DFT results

Formula	Method	Total energy change from the initial state [eV]
Si: silicon with 2 B and 1 F added, and 1 Si removed, in charge state −1, structure 69005c	PBEsol	-1.47